Crystal & Symmetry & Method & Result \\
\hline
cubic Sr$_{4}$O$_{3}$ & P$\bar{4}$3m, #215 & r2SCAN & unit-cell volume 185.9 Å³; number of atoms in the cell 7; volume per atom 26.56 Å³ \\
rhombohedral Pd$_{6}$Al & R$\bar{3}$m, #166 & r2SCAN & unit cell volume (hexagonal axes, Z = 3) 311.0 Å³ \\
BaLaZrTiN5 & I4/mmm & PET-MAD-S 1.6 (machine-learned potential) & unit-cell volume (36 atoms) 547.4 Å³ \\
monoclinic Cs$_{2}$PtTe$_{2}$S & C2/m, #12 & r²SCAN+rVV10 & unit cell volume (24 atoms) 901.2 Å³ \\